First-principles data

[r2SCAN] dipotassium dimolybdate [#2]: electron self-trapping energy = 0.86 eV, depth of the self-trapped electron's level = 2.01 eV, depth of the level of an electron self-trapped on Mo = 2.01 eV
[r2SCAN] fergusonite lanthanum orthoniobate: electron self-trapping energy = 0.69 eV, depth of the self-trapped electron's level = 1.67 eV, depth of the level of an electron self-trapped on Nb = 1.67 eV
[r2SCAN] SrY4Si3O13 [#147]: electron self-trapping energy = 0.56 eV, depth of the self-trapped electron's level = 2.43 eV, depth of the level of an electron self-trapped on Y = 2.43 eV